Simulation summary

* WSiC2 [P63mc]: r2SCAN unit cell volume 82.72 Å³, number of atoms in the cell 8